Computed values

Calculations on AlBP2 in P-3m1, No. 164 with r2SCAN+rVV10 yield a unit cell volume (8 atoms) of 110.4 Å³.
With DFT-PBEsol, we obtain for B3N2P in P3m1, No. 156 a unit cell volume (6 atoms) of 45.86 Å³.
With DFT-PBEsol, we obtain for Au3CuSn4 in C2/m a unit cell volume of 342.2 Å³ and a number of atoms in the cell of 16.
With hybrid DFT (HSE06), we obtain for Al5P3Sb2 in R3m, No. 160 a unit cell volume (hexagonal axes) of 713.7 Å³, a number of atoms in the cell of 30 and a volume per atom of 23.79 Å³.
With rev-vdW-DF2, we obtain for SiI4 in P-43m, No. 215 a unit cell volume of 216.4 Å³ and a number of atoms in the cell of 5.
Calculations on Zn2SnSiAs4 in I-42m, No. 121 with hybrid DFT (HSE06) yield a unit cell volume of 374.9 Å³ and a number of formula units Z of 2.
Calculations on C3S2 in Cmce, No. 64 with optB86b-vdW yield a unit cell volume of 412.8 Å³ and a number of atoms in the cell of 20.
Calculations on BiSbS3 in Cm, No. 8 with PET-OMAD-S+D3(BJ) (machine-learned potential) yield a unit cell volume of 445.0 Å³ and a number of atoms in the cell of 20.
Calculations on B2 TiOs with vdW-DF-cx yield a unit cell volume of 28.95 Å³ and a number of atoms in the cell of 2.
Calculations on rock-salt AlAs in Fm-3m, No. 225 with DFT (LDA) yield a unit cell volume (Z = 4) of 142.0 Å³ and a volume per atom of 17.75 Å³.
Calculations on NiFe2 in P-3m1 with EAM (force field) yield a unit cell volume (Z = 1) of 34.27 Å³.
With DFT (r2SCAN), we obtain for Ca3MnS4 in Cmmm a unit cell volume of 346.7 Å³ and a number of formula units Z of 2.
With DFT (r2SCAN), we obtain for Nb4Sn in Cmmm, No. 65 a unit cell volume (Z = 6) of 562.8 Å³ and a volume per atom of 18.76 Å³.
Calculations on AlMoReO8 in P2_1/m, No. 11 with DFT (r2SCAN) yield a unit cell volume (Z = 2) of 317.7 Å³ and a volume per atom of 14.44 Å³.
With MACE-MPA-0+D3(BJ) (machine-learned potential), we obtain for Li4CaN2 in I41/amd a unit cell volume (28 atoms) of 341.1 Å³.
With MS2, we obtain for SrCaZr2O6 in I-42m, No. 121 a unit cell volume (20 atoms) of 270.4 Å³.
With PET-OMat-S (machine-learned potential), we obtain for IrRhCo2 in Cm, No. 8 a unit cell volume of 100.7 Å³ and a number of atoms in the cell of 8.
Calculations on Ge3SiO8 in R-3, No. 148 with rigid-ion Morse (force field) yield a unit cell volume (hexagonal axes, 36 atoms) of 313.1 Å³ and a volume per atom of 8.698 Å³.
With DFT (r2SCAN), we obtain for In2Al2AsBi3 in P3m1 a unit cell volume of 261.9 Å³, a number of formula units Z of 1 and a volume per atom of 32.74 Å³.
Calculations on TiSnPt2S8 in C2/m, No. 12 with DFT (r2SCAN) yield a unit cell volume (24 atoms) of 505.6 Å³.
Calculations on Zn2MnS3 in Cc, No. 9 with DFT (r2SCAN) yield a unit cell volume (Z = 4) of 485.0 Å³.
Calculations on Rh3SbTe5 in Pmn21 with r2SCAN+rVV10 yield a unit cell volume of 423.7 Å³ and a number of atoms in the cell of 18.
Calculations on Li2TaNbSe6 in R3 with hybrid DFT (HSE06) yield a unit cell volume (hexagonal axes) of 663.4 Å³, a number of formula units Z of 3 and a volume per atom of 22.11 Å³.
Calculations on Mn12SiGe3 in Pm-3m with r2SCAN+rVV10 (remark: doubtful: the cells may be in different spin or electronic states, so their differences needn't come from the stated change) yield a unit cell volume (16 atoms) of 201.1 Å³ and a volume per atom of 12.57 Å³.